| Crystal | Space group | Theory | Result |
|---|---|---|---|
| B2 cobalt aluminide | Pm-3m, no. 221 | r2SCAN meta-GGA | volume of the unit cell (2 atoms) 22.50 Å³ |
| Bi$_{2}$CoPtO$_{8}$ | Cmmm, no. 65 | r²SCAN+U | conventional cell volume 293.0 Å³; number of formula units Z 2; volume per atom 12.21 Å³ |